Computed values

Calculations on MgNi2Ga2 (P4/mbm) with r2SCAN yield an energy above hull of 70 meV/atom, a cohesive energy of 3.66 eV/atom, a states at Fermi level of 0.29 per eV per atom, an unenhanced Sommerfeld coefficient of 3.45 mJ/(mol K²) and a density of 6.94 g/cm³.
Calculations on the Ba-Rh-Bi compound BaRhBi (C2/m, No. 12) with r2SCAN+rVV10 yield an energy above hull of 52 meV/atom, a cohesive energy of 4.22 eV/atom, a states at Fermi level of 0.38 per eV per atom, an unenhanced Sommerfeld coefficient of 2.73 mJ/(mol K²), a density of 8.43 g/cm³ and a formation energy with spin-orbit coupling of -0.675 eV/atom.
Calculations on Ca2PdPtH6 (Fm-3m) with r2SCAN yield an energy above hull of 14 meV/atom, a cohesive energy of 3.40 eV/atom, a states at Fermi level of 0.14 per eV per atom, an unenhanced Sommerfeld coefficient of 3.3 mJ/(mol K²), a density of 6.30 g/cm³ and a formation energy with spin-orbit coupling of -0.592 eV/atom.
With r2SCAN, we obtain for CaLa2Zn (P4mm) an energy above hull of 59 meV/atom, a cohesive energy of 2.98 eV/atom, a states at Fermi level of 1.02 per eV per atom, an unenhanced Sommerfeld coefficient of 9.64 mJ/(mol K²) and a density of 4.91 g/cm³.
Calculations on the Ba-Cu-Ga compound Ba$_3$Cu$_6$Ga$_5$ (Immm, No. 71) with r2SCAN yield an energy above hull of 104 meV/atom, a cohesive energy of 3.34 eV/atom, a states at Fermi level of 0.56 per eV per atom, an unenhanced Sommerfeld coefficient of 18.5 mJ/(mol K²) and a density of 6.59 g/cm³.
With r2SCAN, we obtain for the Pd-Pt-Sn compound PdPtSn$_2$ (P2$_1$/m, No. 11) an energy above hull of 116 meV/atom, a cohesive energy of 4.51 eV/atom, a states at Fermi level of 0.35 per eV per atom, an unenhanced Sommerfeld coefficient of 3.28 mJ/(mol K²), a density of 11.53 g/cm³ and a formation energy with spin-orbit coupling of -0.414 eV/atom.
With r2SCAN, we obtain for calcium tin ruthenium oxide (CaSnRuO$_6$) (P-31c, No. 163) an energy above hull of 107 meV/atom, a cohesive energy of 4.92 eV/atom, a states at Fermi level of 0.45 per eV per atom, an unenhanced Sommerfeld coefficient of 9.54 mJ/(mol K²), a density of 5.01 g/cm³ and a formation energy with spin-orbit coupling of -1.728 eV/atom.
With r2SCAN, we obtain for the Fe-Zn compound FeZn$_5$ (Cmmm, No. 65) an energy above hull of 14 meV/atom, a cohesive energy of 2.01 eV/atom, a states at Fermi level of 0.25 per eV per atom, an unenhanced Sommerfeld coefficient of 3.54 mJ/(mol K²) and a density of 7.91 g/cm³.